Within DFT (r2SCAN), MgZrPt2Zn2 (P-3m1) is found to have a spectral width of the hyperbolic regime of 0.00 eV and an interband ε<sub>2</sub> averaged over 800–2500 nm of 33.
gallium trifluoride (GaF<sub>3</sub>) (No. 63) was studied in DFT (r2SCAN), where its electron–LO-phonon coupling constant α<sub>e</sub> equals 3.46, its polaron binding energy for electrons equals 202 meV, its conduction-band polaron mass equals 1.1 m_0, its α<sub>h</sub> equals 14.6 and its ⟨ħω_LO⟩ equals 56 meV.
Mn<sub>2</sub>GeC (No. 194) was studied in DFT (r2SCAN), where its lightness (L*) equals 78, its CIELAB red-green coordinate a* equals 2, its CIELAB b* (+ yellow, − blue) equals 4 and its colour coordinate C* (CIELAB) equals 4.
Within r2SCAN+U, MnNi<sub>3</sub>Na<sub>6</sub>Sb<sub>2</sub>O<sub>12</sub> (No. 3) is found to have an electron occupation of the 5p subshell per antimony atom of 1.1, a normalized first moment of the occupied Sb 5p projected density of states about the VBM of -5.86 eV, an electron occupation of the 2p subshell per oxygen atom of 5.2 and a normalized first moment of the occupied O 2p projected density of states about the VBM of -3.70 eV.
(H<sub>3</sub>O)<sub>2</sub>SiF<sub>6</sub>·2H<sub>2</sub>O (No. 14) was studied in hybrid DFT (HSE06), where its calculated minimum direct energy gap equals 8.79 eV and its calculated E<sub>gap</sub> with SO coupling equals 8.78 eV.
Within MACE-MPA-0 (machine-learned potential), ScMn3Au12 (P4/mmm) (remark: not the ground state) is found to have a volume per atom of 17.8 Å^3/atom.
Hole-type charge carriers in C<sub>6</sub>H<sub>12</sub>MgO<sub>14</sub>P<sub>2</sub> (No. 2) was studied in HSE06 with spin–orbit coupling (remark: The holes are so heavy that they may hop rather than move in bands, which the calculation assumes), where its thermopower at 300 K for a doping level of 1e+18 cm⁻³ equals 710 uV/K, its thermopower at 300 K for a doping level of 1e+19 cm⁻³ equals 511 uV/K, its thermopower at 300 K for a doping level of 1e+20 cm⁻³ equals 314 uV/K and its thermopower at 300 K for a doping level of 1e+21 cm⁻³ equals 131 uV/K.
NiRuSb6 (C2/m) was studied in DFT (r2SCAN), where its calculated E<sub>gap</sub> with SO coupling equals 0.00 eV.
Within hybrid DFT (HSE06), AlCuF<sub>6</sub> (No. 147) (remark: doubtful) is found to have a max. atomic spin moment m<sub>s</sub> of 1.241 μB.
Ti<sub>2</sub>Ba<sub>3</sub>S<sub>7</sub> (No. 139) (under 1 GPa pressure) was studied in HISS, where its volume per atom equals 23.5 Å^3/atom.
Within DFT (r2SCAN), GaCrCo<sub>2</sub> (No. 123) is found to have a first-neighbor distance r(Co–Cr) of 2.44 Å and a first-neighbor distance r(Co–Ga) of 2.49 Å.
Within DFT (r2SCAN), Al<sub>5</sub>Cu<sub>4</sub>Ni (No. 12) is found to have an electron occupation of the 3d subshell per nickel atom of 9.0, a Ni 3d-band center vs. E<sub>F</sub> (occupied states) of -2.28 eV, an electron occupation of the 3d subshell per copper atom of 9.7, a Cu 3d-band center vs. E<sub>F</sub> (occupied states) of -4.10 eV, an electron occupation of the 3p subshell per aluminum atom of 2.4 and an Al 3p-band center vs. E<sub>F</sub> (occupied states) of -4.07 eV.
Within r2SCAN+U, the Fe<sub>2</sub>GeO<sub>5</sub>(1-10) surface (No. 2) is found to have a surface energy σ of 1.08 J m⁻².
Within DFT (r2SCAN), Mo substituting for Al in Al2O3 (Pbcn) (12.5% Mo) (remark: doubtful: differences from other cells or methods may come from unequal k-meshes, smearings or other settings) is found to have a max. atomic spin moment m<sub>s</sub> of 1.855 μB.
PdPt<sub>2</sub>NiSc<sub>4</sub> (No. 166) was studied in DFT (PBEsol), where its volume per atom equals 16.9 Å^3/atom.
GaPtEr (No. 62) was studied in DFT (r2SCAN), where its shear elastic modulus equals 35.8 GPa, its E equals 98.4 GPa, its negative ratio of transverse to axial strain equals 0.37, its crystallographic density D<sub>x</sub> equals 12.6 g/cm³, its B equals 127 GPa and its elastic anisotropy index Aᵁ equals 1.1.
GaSb3(PO4)6 (R3) was studied in DFT (r2SCAN) (remark: signs depend on the cell's orientation), where its d<sub>33</sub> (SHG) equals -0.12 pm/V, its d<sub>11</sub> (SHG) equals 0.06 pm/V, its d<sub>31</sub> (SHG) equals -0.06 pm/V and its d<sub>22</sub> (SHG) equals -0.03 pm/V.
Bi2B6O9 (P321) was studied in r2SCAN+rVV10, where its volume per atom equals 13.7 Å^3/atom.
Pb<sub>3</sub>GeSe<sub>4</sub> (No. 166) was studied in GFN1-xTB (tight binding), where its lowest zone-centre optic mode frequency (negative when imaginary) equals -193.5 cm^-1.
rhombohedral PdCoO<sub>2</sub>(0001) on top of hexagonal Al<sub>5</sub>C<sub>3</sub>N(0001) was studied in r2SCAN+rVV10, where its shortest distance across the interface equals 2.30 Å and its interface dipole (ID) equals 1.14 eV.
Within DFT (r2SCAN), Ta10Ge6B (P-31m) is found to have a shear elastic modulus of 119 GPa, an E of 302 GPa, a negative ratio of transverse to axial strain of 0.27, a crystallographic density D<sub>x</sub> of 14 g/cm³, a B of 217 GPa and an elastic anisotropy index Aᵁ of 0.19.
Within r2SCAN+rVV10 shifted to the HSE06 gap, K3Ag3Sb2 (R-3m) is found to have a n<sub>∞</sub> of 2.94, an electronic part of the relative permittivity (ε<sub>el</sub>) of 8.63, an index of refraction n for 589 nm light of 3.92, a long-wavelength birefringence of 0.088, an optical birefringence at 589 nm of 0.058 and an E<sub>onset</sub> (direct absorption, α = 1/μm) of 1.67 eV.
Within DFT (r2SCAN), Ba<sub>2</sub>AgB<sub>2</sub>O<sub>6</sub> (No. 12) (at a temperature of 300 K) is found to have a κ<sub>L</sub> along a of 1.8 W/(m·K), a κ<sub>ph</sub> ∥ b of 3.9 W/(m·K) and a κ<sub>lat</sub> (c axis) of 3.0 W/(m·K).
BaCs<sub>2</sub>P<sub>4</sub>O<sub>12</sub> (No. 82) was studied in r2SCAN shifted to the HSE06 gap, where its E<sub>onset</sub> (direct absorption, α = 1/μm) equals 8.22 eV, its calculated blueshift of the absorption onset from the bandgap equals 0.81 eV, its E<sub>onset</sub> (direct absorption, α = 10/μm) equals 8.60 eV, its direct-transition absorption coefficient α(589 nm) equals 0.00 per μm and its ideal solar cell efficiency for a 0.5 μm thick absorber with direct absorption only equals 0.0 %.
Within PET-MAD-S 1.6 (machine-learned potential), L21 AlNi<sub>2</sub>Ta (+0.5% (001) biaxial strain) is found to have a lowest zone-centre optic mode frequency (negative when imaginary) of 118.3 cm^-1.
Within rev-vdW-DF2, Pt2AgGa2 (P-3m1) is found to have a heat of formation of -0.37 eV/atom.
Within MS2, wurtzite magnesium selenide (No. 186) is found to have a volume per atom of 26.2 Å^3/atom.
Within r2SCAN+U, W<sub>7</sub>O<sub>25</sub>P<sub>2</sub> (No. 14) is found to have a calculated E<sub>gap</sub> with SO coupling of 0.00 eV.
Within PET-OMat-S (machine-learned potential), CdAu<sub>2</sub>SiS<sub>4</sub> (No. 31) is found to have a K<sub>0</sub> of 10 GPa.
Li on Sr's site in SrMgP3O2N5 (P21/c) was studied in r2SCAN with HSE06 band edges (remark: further charges may be stable), where its zero-phonon line for electron capture in charge state 0 equals 4.56 eV, its lattice reorganization energy λ (e⁻ capture, initial q = 0) equals 0.87 eV, its mean energy of the phonons coupled to electron capture by a center of charge 0 equals 97 meV, its classical barrier for nonradiative electron capture in the 0 charge state equals 3.95 eV, its emission peak energy for radiative electron capture in charge state 0 equals 3.70 eV and its luminescence band width at 300 K for capture of an electron by the defect with charge 0 equals 0.70 eV.
dicalcium magnesium disilicate (Ca<sub>2</sub>MgSi<sub>2</sub>O<sub>7</sub>) (No. 14) was studied in r2SCAN shifted to the HSE06 gap, where its E<sub>onset</sub> (direct absorption, α = 1/μm) equals 6.97 eV, its calculated blueshift of the absorption onset from the bandgap equals 0.46 eV, its E<sub>onset</sub> (direct absorption, α = 10/μm) equals 7.81 eV, its direct-transition absorption coefficient α(589 nm) equals 0.00 per μm and its ideal solar cell efficiency for a 0.5 μm thick absorber with direct absorption only equals 0.0 %.
KNa2BiBr6 (R3) was studied in r2SCAN+rVV10, where its distance to the convex hull equals 27 meV per atom, its cohesive energy (E<sub>coh</sub>) equals 2.90 eV/atom, its crystallographic density D<sub>x</sub> equals 3.92 g/cm³ and its DFT+SOC formation energy equals -1.397 eV/atom.